[r2SCAN, with independent particles] W3Ni3B2 (P-62m, No. 189): film's extinction coefficient k at 365 nm = 3.11, film's refractive index n at 365 nm = 2.89
[r2SCAN, with independent particles] YMgGe (I4/mmm, No. 139): film's extinction coefficient k at 365 nm = 2.32, film's refractive index n at 365 nm = 2.97
[r2SCAN+rVV10 with the gap of HSE06, with independent particles] SiSe (Cmc21): film's extinction coefficient k at 365 nm = 0.35, film's refractive index n at 365 nm = 3.02
[r2SCAN, with independent particles] FeCo4Al3 (P4/mmm, No. 123): film's extinction coefficient k at 365 nm = 2.40, film's refractive index n at 365 nm = 2.09